With r2SCAN+rVV10, we obtain for monoclinic Li2ScNpCl8 (No. 10) a net magnetization of 0.16 T. With r2SCAN+rVV10 with HSE06 band edges, we obtain for Co at the Cu position (CoCu) in monoclinic Cu2InGaTe2Se2 (No. 5) (Wyckoff 2b, (x, y, z) = (0, 0.27, 0.5)) (remark: further charges may be stable) a zero-phonon line for electron capture in charge state +1 of 0.53 eV, a lattice reorganization energy λ (e⁻ capture, initial q = +1) of 0.14 eV, an average phonon energy ⟨ħω⟩ for electron trapping at a defect of charge +1 of 16 meV, a lower bound on the Huang–Rhys factor S for electron capture in charge state +1 of 8.5, a classical barrier height E_b for radiationless electron capture at defect charge +1 of 0.27 eV and a luminescence peak if a centre of charge +1 captures an electron radiatively of 0.39 eV. With DFT (r2SCAN), we obtain for tetragonal Nb4NiSi (No. 124) a B_0 of 200 GPa. Calculations on tetragonal NaLiIn2Te4 (No. 82) with mBEEF yield an average volume per atom of 36.0 A^3/atom. With r2SCAN+rVV10 with HSE06 band edges, we obtain for a vertical W0.75Mo0.25Se2/PtTeS heterostructure of monolayers (remark: unreliable, as it has next to no gap; this method failed a lab check: barrier for holes) a valence band discontinuity ΔE_v (positive if higher in PtTeS) of -0.990 eV. Calculations on hexagonal Ca3CoGa3Ge2 (No. 189) with DFT (r2SCAN) yield a density ρ of 4.95 g/cm3. With r2SCAN+U, we obtain for triclinic RaCuP2O7 (No. 2) a number of 3d electrons per copper atom in filled states of 9.2, a DOS-weighted average of E − E_VBM over occupied Cu 3d states of -3.07 eV, a number of 3p electrons per phosphorus atom in filled states of 1.1, a DOS-weighted average of E − E_VBM over occupied P 3p states of -5.22 eV, a number of 2p electrons per oxygen atom in filled states of 5.1 and a DOS-weighted average of E − E_VBM over occupied O 2p states of -2.87 eV. Calculations on O on N's site next to Y on Al's site in wurtzite AlN (P63mc) with hybrid DFT (HSE06) (remark: shallow levels aren't counted) yield a highest stable charge state q_max of 1 e and a min. stable charge state of -1 e. With Eliashberg theory (on r2SCAN's linear response, with PBEsol's spin-orbit correction), we obtain for hexagonal Sc3Ir2In3 (No. 189) a Sommerfeld coefficient γ (r2SCAN, SOC-corrected where applicable) of 17.88 mJ/(mol K²), an anisotropic Eliashberg T_c (r2SCAN, with any spin-orbit correction) of 1.5 K, an electron-phonon coupling strength from r²SCAN with any correction for spin-orbit interaction of 0.50, a superconducting critical temperature T_c (isotropic Migdal–Eliashberg, r2SCAN, with any spin–orbit coupling correction) of 1.1 K, a r2SCAN London penetration depth λ_L in the clean limit, including any SOC correction of 58 nm and a r2SCAN superconducting coherence length in the clean limit, including any spin-orbit correction of 371 nm. Calculations on C at the P position (CP) in monoclinic ZnGeAsP (No. 9) with hybrid DFT (HSE06) yield a (1-/0) acceptor level above the valence band of 0.03 eV and a (1-/0) acceptor level below the conduction band of 1.58 eV. With r2SCAN+rVV10, we obtain for orthorhombic BaSrMgSb2 (No. 36) (at 300 kelvin) a median free path of the heat carriers of 21 nm, a median speed of heat-carrying phonons of 1.7 km s⁻¹ and a median τ_ph (heat carriers) of 12 ps. With r2SCAN+SOC, we obtain for hole transport in monoclinic Cu2CdGeTe3Se (No. 8) (remark: The undoped crystal's own electrons and holes change the coefficient by 10 μV/K or more up to 10¹⁹ per cm³ at 300 K, up to 10²⁰ at 600 K and up to 10²⁰ at 900 K, and the second set's often at heavier doping and lower temperature too. Those values, of which some even have their sign reversed, hang on the gap, and on giving electrons and holes the same relaxation time. r2SCAN usually makes a gap too narrow. HSE06 gives these bands a gap of 0.52 eV) a thermopower at 900 K for a doping level of 1e+18 cm⁻³ of -36 μV K⁻¹, a thermopower at 900 K for a doping level of 1e+19 cm⁻³ of -8 μV K⁻¹, a thermopower at 900 K for a doping level of 1e+20 cm⁻³ of 161 μV K⁻¹ and a thermopower at 900 K for a doping level of 1e+21 cm⁻³ of 113 μV K⁻¹.